Simulation summary

## C₇Ge₅ (P3m1)
GFN1-xTB (tight binding) results
conventional cell volume: 139.8 Å³
number of atoms in the cell: 12
volume per atom: 11.65 Å³

## CdCs₂SnTe₄ (I4̄2m)
r2SCAN+rVV10 results
conventional cell volume (Z = 2): 621.0 Å³

## F₆K₂LiY (Fm3̄m)
HSE06 results
conventional cell volume: 604.0 Å³
number of atoms in the cell: 40

## Ni4Pt3 (I4/mmm)
r²SCAN results
conventional cell volume (14 atoms): 178.4 Å³

## La₂NiP (Cmcm)
r2SCAN+rVV10 results
conventional cell volume (Z = 4): 416.6 Å³

## C₄Ca₃N₈Tl₂ (P3̄m1)
r2SCAN+rVV10 results
conventional cell volume: 273.7 Å³
number of atoms in the cell: 17

## MoNb (Cmmm)
SevenNet-l3i5 (machine-learned potential) results
conventional cell volume (Z = 2): 67.85 Å³
volume per atom: 16.96 Å³

## Hf2FePtSb2 (I-42d)
HSE06 results
conventional cell volume (24 atoms): 471.7 Å³

## VFe6Ir2Ga3 (Imm2)
r2SCAN+rVV10 results
conventional cell volume: 302.9 Å³
number of atoms in the cell: 24

## GdGaAl2O6 (R3)
MACE-MPA-0+D3(BJ) (machine-learned potential) results
conventional cell volume (hexagonal axes): 304.3 Å³
number of formula units Z: 3

## NaPdZn (P2/m)
r²SCAN results
conventional cell volume: 1695 Å³
number of atoms in the cell: 78

## Al₂Mg₉Sr (I4₁/amd)
r²SCAN results
conventional cell volume (48 atoms): 1142 Å³

## AsGa₂InS₄Zn (P1)
r2SCAN+rVV10 results
conventional cell volume: 202.8 Å³
number of formula units Z: 1

## SrRu2Ge2 (I4/mmm)
PET-OMat-S (machine-learned potential) results
conventional cell volume: 197.7 Å³
number of formula units Z: 2

## Ba2YCu2CoO7 (Pmmm)
r2SCAN+U results
conventional cell volume (13 atoms): 174.3 Å³

## Cd4TeSe3 (Cm)
bond-order (force field) results
conventional cell volume (16 atoms): 464.6 Å³